DFT results

formula, symmetry, case, theory, "minimum of the magnetic-ion character at the VBM and at the CBM (DMFT, 0 if gapless or if the gap is set by a wide band) [%]", electronic heat capacity coefficient by DMFT [mJ/(mol K²)]
Ti2Co3CuGa2, #132, "double counting: fixed, bands: pbesol, kelvin: 600", PBEsol+DMFT at 600 K with a fixed double counting, 0.00, 40.8
Cr2Mn3, #139, "double counting: fixed, bands: r2scan, kelvin: 600", r2SCAN+DMFT at 600 K with a fixed double counting, 0.00, 40.5